DFT results

Ca1 Hf2 O6 Sr1 in Imm2 was studied in SevenNet-l3i5+D3(BJ) (machine-learned potential), where its cell volume V (20 atoms) equals 265.4 Å³ and its volume per atom equals 13.27 Å³.
Within DFT-PBE, Cd4 S1 Se3 in Pm-3m is found to have a cell volume V of 182.4 Å³ and a number of atoms in the cell of 8.